Simulation summary

We ran G0W0 with spin-orbit coupling on CaHgCl4 (Pc) and found that its computed band gap is 4.18 eV.